{"formula": "ordered La3PTe1.5S0.5(11-2)", "sg": "C2/m", "case": "3 La termination above P2Te3S", "xc": "r²SCAN+rVV10", "surface energy [J/m2]": 0.72}
{"formula": "RhPt4(121)", "sg": "I4/m", "case": "RhPt4 termination above RhPt4", "xc": "r2SCAN meta-GGA", "surface energy [J/m2]": 1.76}
{"formula": "ordered Na2AlTa0.625Nb0.375O5(01-2)", "sg": "P1", "xc": "r2SCAN meta-GGA", "surface energy [J/m2]": 1.25}
{"formula": "Ta5Ni4P4(110)", "sg": "I4/m", "case": "Ni termination above Ta", "xc": "r2SCAN meta-GGA", "surface energy [J/m2]": 2.16}
{"formula": "Cs3Na2SiP3(001)", "sg": "Cmce", "xc": "r2SCAN meta-GGA", "surface energy [J/m2]": 0.09}
{"formula": "Be27S26(110)", "sg": "F-43m", "xc": "r2SCAN meta-GGA", "surface energy [J/m2]": 0.68}
{"formula": "Zr2NiSi2(010)", "sg": "C2/m", "case": "5.8 Å thick layer", "xc": "r2SCAN meta-GGA", "surface energy [J/m2]": 2.44}
{"formula": "Rh2SbTe(20-21)", "sg": "P-6m2", "xc": "r²SCAN+rVV10", "surface energy [J/m2]": 1.05}